First-principles data

orthorhombic TiV$_{2}$C [Cmcm] by PBEsol -> softest optical mode frequency at q = 0 (negative if unstable) 186.3 cm^-1, λ 0.458, 300 K electron mean free path 3.616 nm
Nb5Se2S2 [C2/m] by r2SCAN -> density of states at the Fermi energy 0.52 per eV per atom
monoclinic ordered Al$_{0.5}$In$_{1.5}$SiS [C2] by r2SCAN -> atomic volume 25.7 Å^3/atom
monoclinic ordered Y$_{3}$SiTe$_{1.5}$Se$_{0.5}$ [C2/m] by r2SCAN+rVV10 -> ρλ product along the least favorable axis 35.7 ×10⁻¹⁶ Ω m²
monoclinic C$_{8}$H$_{10}$K$_{2}$N$_{2}$Zn [C2/c] by r2SCAN+rVV10 -> shortest N–H distance 1.02 Å, shortest C–H distance 1.07 Å, shortest C–C bond length 1.22 Å, shortest Zn–C distance 2.01 Å, shortest K–C distance 2.92 Å
monoclinic KVP$_{2}$S$_{7}$ [C2] by r2SCAN -> energy offset ΔE to the next same-spin valence band 0.11 eV
monoclinic CaMgPb$_{2}$P$_{4}$ [C2] by r2SCAN -> atomic volume 28.7 Å^3/atom
orthorhombic MgScTiCSn [Pmmm] by PBEsol+DMFT -> maximum PM-phase persistent d-shell moment 0.335 μB, largest instantaneous d-shell magnetic moment 1.627 μB, quasiparticle mass enhancement factor m*/m$_{b}$ 1.294
Sr2AuIn [P4/mmm] by r2SCAN -> unscreened Drude plasma frequency ħω_p 4.60 eV, lowest principal unscreened plasma frequency 3.86 eV, position of the lowest plasmon resonance 10.11 eV, LSPR quality factor −ε′/ε″ (λ = 633 nm) 0.77, percentage of solar radiation absorbed by an opaque slab 34 %, visible transmittance T$_{vis}$ at a film thickness of 10 nm 48 %
orthorhombic ordered Sc$_{0.25}$Ga$_{0.5}$Al$_{0.25}$N [Amm2] by PBEsol -> m$_{e}$* 0.25 m_0
GeSiO4 [I-4] by r2SCAN -> atomic volume 15.3 Å^3/atom
tetragonal Nb$_{2}$WRh$_{9}$ [P4/mmm] by r2SCAN -> Nb 4d partial density of states at the Fermi level per eV per Nb atom 0.23, W 5d partial density of states at the Fermi level per eV per W atom 0.29, Rh 4d partial density of states at the Fermi level per eV per Rh atom 0.55
monoclinic Cu$_{2}$SiSe$_{3}$ [Cc] by r2SCAN -> CBM shift per unit temperature at 300 K excluding lattice expansion -0.18 meV/K, CBM ZPR (fixed lattice) -29 meV, CBM renormalization at 300 K without thermal expansion -67 meV
O$_{0.6}$In$_{0.4}$ glass, Ni$_\text{i}$ defect, at the VBM, averaged over sites, with fcc nickel as the elemental reference by r2SCAN (remark: the same calculation in HSE06 failed its lab check; a learned potential made the glass; only 1 of 6 sites gave a value) -> formation energy E^f[X^q] at q = 0 0.94 eV
PN2H [P212121] by derived from diffusion Monte Carlo on cohesion (with LDA's fixed nodes) and from the RPA on formation and cohesion (on r2SCAN's orbitals) -> RPA underestimation of the cohesive energy 0.19 eV per atom
rhombohedral Ag$_{3}$Sc$_{3}$ZrS$_{8}$ [R$\bar{3}$m] by r2SCAN -> electron density-of-states effective mass 2.0 m_0, effective conduction band density of states (300 K) 7e+19 cm⁻³, energy offset of the second conduction band from the first 0.00 eV, effective hole mass 0.74 m_0, DOS effective mass m*$_{DOS}$ (holes) 4.1 m_0, effective density of states in the valence band at 300 K 2.1e+20 cm⁻³
LaCu2InO4 [P-3m1] by PBEsol -> m$_{e}$* 0.42 m_0
tetragonal WO$_{3}$ [P4/nmm], electrons in the conduction band by r2SCAN + spin-orbit coupling (remark: The undoped crystal's own electrons and holes change the coefficient by 10 μV/K or more up to 10¹⁸ per cm³ at 900 K, and the second set's often at heavier doping and lower temperature too. Those values hang on the gap, and on giving electrons and holes the same relaxation time. r2SCAN usually makes a gap too narrow. HSE06 gives these bands a gap of 1.70 eV) -> thermopower at 600 K for a doping level of 1e+18 cm⁻³ -567 μV K⁻¹, thermopower at 600 K for a doping level of 1e+19 cm⁻³ -369 μV K⁻¹, thermopower at 600 K for a doping level of 1e+20 cm⁻³ -174 μV K⁻¹, thermopower at 600 K for a doping level of 1e+21 cm⁻³ -30 μV K⁻¹
SmFe10Al2 [Immm] by r2SCAN (remark: 4f levels left out) -> computed E$_{gap}$ 0.00 eV
tetragonal Ca$_{2}$Au$_{4}$ZnAl$_{3}$ [P$\bar{4}$m2] by r2SCAN -> spectral reflectance R(λ) at 450 nm 66 %, spectral reflectance R(λ) at 550 nm 69 %, spectral reflectance R(λ) at 633 nm 73 %, spectral reflectance R(λ) at 650 nm 74 %
Sr3PbSe3S [Pm-3m] by DD-RSH-CAM with spin-orbit coupling -> computed E$_{gap}$ 0.78 eV
orthorhombic Ba$_{2}$Rh$_{3}$Bi$_{5}$ [Ibam] by r2SCAN+rVV10 -> formation enthalpy -0.52 eV per atom
Li2BaCoO4 [I-42m] by r2SCAN+U -> computed E$_{gap}$ 1.79 eV
orthorhombic RbOH·H$_{2}$O [Cmc2$_{1}$], F$_\text{O}$ defect, Wyckoff position 4a (0, 0.16, 0.49) by HSE06 -> (+1/-1) CTL above the VBM 4.21 eV, (+1/-1) CTL below the CBM 1.93 eV